Simulation summary

With GGA-PBE, we obtain for KMgAlF6 in F-43m a mass per unit volume of 2.91 g/cc, a formation energy with respect to competing phases of 22 meV per atom and a cohesive energy per atom of 4.80 eV/atom.
With GGA-PBEsol, we obtain for GaBAs2 in I-42d a mass per unit volume of 5.432 g/cc, an average nearest-neighbor distance ⟨d<sub>NN</sub>⟩ of 2.183 Å, a lattice parameter a of 5.262 Å, a c of 10.18 Å and an average distance from the B site to its 4 nearest neighbors of 2.102 Å.
Calculations on ZrTiNb<sub>2</sub> in F-43m with r²SCAN yield a mass per unit volume of 7.05 g/cc, a cohesive energy per atom of 5.73 eV/atom and a density of states at the Fermi level of 1.254 per eV per atom.
Calculations on Rh5CdZnIn37 in P1 with r²SCAN yield a mass per unit volume of 7.89 g/cc, a cohesive energy per atom of 2.86 eV/atom and a density of states at the Fermi level of 0.37 per eV per atom.
Calculations on Ca<sub>3</sub>Au<sub>4</sub> in Pmma with GGA-PBE yield a mass per unit volume of 8.61 g/cc, a cohesive energy per atom of 3.32 eV/atom and a density of states at the Fermi level of 0.42 per eV per atom.
With r²SCAN+U, we obtain for Cs<sub>3</sub>NiO<sub>2</sub>(CO<sub>3</sub>) in P-1 a mass per unit volume of 4.01 g/cc and a formation energy with respect to competing phases of 31 meV per atom.
Calculations on KNa<sub>2</sub>Mg<sub>2</sub>Sb<sub>4</sub> in P4/nmm with r²SCAN yield a mass per unit volume of 3.88 g/cc, a formation energy with respect to competing phases of 63 meV per atom, a cohesive energy per atom of 2.36 eV/atom and a density of states at the Fermi level of 0.35 per eV per atom.
With r²SCAN, we obtain for LiLuIn<sub>2</sub> in Fm-3m a mass per unit volume of 7.57 g/cc, a cohesive energy per atom of 3.10 eV/atom and a density of states at the Fermi level of 0.251 per eV per atom.
Calculations on ScRuTe in F-43m with r²SCAN yield a mass per unit volume of 7.38 g/cc, a formation energy with respect to competing phases of 249 meV per atom, a cohesive energy per atom of 4.90 eV/atom and a density of states at the Fermi level of 0.99 per eV per atom.
With r²SCAN+U, we obtain for K<sub>3</sub>Cu<sub>2</sub>Mn<sub>2</sub>F<sub>12</sub> in P2 a mass per unit volume of 3.67 g/cc.
Calculations on Mn4Al5Cr3O16 in P2 with r²SCAN yield a mass per unit volume of 4.50 g/cc, a formation energy with respect to competing phases of -1 meV per atom and a cohesive energy per atom of 5.82 eV/atom.
Calculations on Hf<sub>3</sub>V<sub>2</sub>Pt<sub>3</sub>C in P6<sub>3</sub>/mcm with r²SCAN yield a mass per unit volume of 14.60 g/cc, a formation energy with respect to competing phases of 100 meV per atom, a cohesive energy per atom of 6.80 eV/atom and a density of states at the Fermi level of 0.91 per eV per atom.
With r²SCAN, we obtain for CaPbN<sub>2</sub> in R-3m a mass per unit volume of 7.96 g/cc, a formation energy with respect to competing phases of 332 meV per atom and a cohesive energy per atom of 3.75 eV/atom.
With r²SCAN+rVV10, we obtain for CsRbSc<sub>2</sub>Br<sub>6</sub> in P-6m2 a mass per unit volume of 4.15 g/cc, a formation energy with respect to competing phases of 3 meV per atom, a cohesive energy per atom of 3.81 eV/atom and a density of states at the Fermi level of 0.12 per eV per atom.
Calculations on beta1-trinickel silicide (-2.4% uniaxial strain along [110]) with GGA-PBEsol yield a mass per unit volume of 8.270 g/cc, an average nearest-neighbor distance ⟨d<sub>NN</sub>⟩ of 2.389 Å, a minimum first-shell coordination distance d<sub>min</sub> of Si of 2.389 Å, a largest Si–ligand distance in the first coordination shell of 2.452 Å and a mean lateral strain ε<sub>lat</sub> of 0.657 %. In experiments on unstrained Ni3Si (Pm-3m), the density is 7.87 g/cm³.
Calculations on metaboric acid (HBO<sub>2</sub>) in P2<sub>1</sub>2<sub>1</sub>2<sub>1</sub> with r²SCAN+rVV10 yield a mass per unit volume of 2.64 g/cc, a formation energy with respect to competing phases of 20 meV per atom and a cohesive energy per atom of 5.60 eV/atom. Measurements on HBO2 (cubic, P-43n) find a density of 2.487 g/cm³ (single crystal).
With r²SCAN, we obtain for SnNb3S6 in R-3m a mass per unit volume of 4.78 g/cc, a formation energy with respect to competing phases of 72 meV per atom, a cohesive energy per atom of 5.14 eV/atom and a density of states at the Fermi level of 0.54 per eV per atom. In experiments on SnNb3S6 (hexagonal, Sn-intercalated NbS2), the density is 4.707 g/cm³ (calculated from X-ray cell).
With r²SCAN+rVV10, we obtain for Fe(OH)3 in R3c a mass per unit volume of 3.31 g/cc, a formation energy with respect to competing phases of 38 meV per atom and a cohesive energy per atom of 4.19 eV/atom. Measurements on Fe(OH)3 (monoclinic, P21/c) find a density of 3120 kg/m³. Measurements on Fe(OH)3 (phase not stated) find a cohesive energy of 2639.8 kJ/mol, or 3.9085 eV per atom (298.15 K, atomisation enthalpy at 298 K).
With GGA-PBE, we obtain for chalcostibite CuSbS2 in Pnma (no spin) a mass per unit volume of 4.86 g/cc and a cohesive energy per atom of 3.34 eV/atom. Experimentally, CuSbS2 (chalcostibite, Pnma) has a density of 5.01 g/cm³ (calculated from X-ray cell).
With r²SCAN+rVV10, we obtain for TlPbBrCl<sub>2</sub> in Cmcm a mass per unit volume of 6.01 g/cc, a formation energy with respect to competing phases of 41 meV per atom and a cohesive energy per atom of 3.14 eV/atom.
Calculations on AgFe(CO3)2 in R-3 with r²SCAN yield a mass per unit volume of 4.37 g/cc and a cohesive energy per atom of 5.29 eV/atom.
Calculations on CuTeSeBr in P2<sub>1</sub>2<sub>1</sub>2<sub>1</sub> with r²SCAN+rVV10 yield a mass per unit volume of 5.21 g/cc, a formation energy with respect to competing phases of 23 meV per atom and a cohesive energy per atom of 2.94 eV/atom.
Calculations on yttrium nickelate (YNiO<sub>3</sub>) in C2/m with r²SCAN+U yield a mass per unit volume of 6.14 g/cc and a density of states at the Fermi level of 0.02 per eV per atom.
With r²SCAN, we obtain for MgMoN2 in P63/mmc a mass per unit volume of 6.38 g/cc, a formation energy with respect to competing phases of -228 meV per atom and a cohesive energy per atom of 5.30 eV/atom.